Task: estimate the PBE result for CoB3P5 in #51 (no spin).
Answer: volume 12.4 Å³/atom